molybdenum zirconium nitride MoZrN₂ (Pnnm, No. 58)
functional: PET-MAD-S 1.6 (machine-learned potential)
volume of the unit cell: 89.77 Å³
number of formula units Z: 2
volume per atom: 11.22 Å³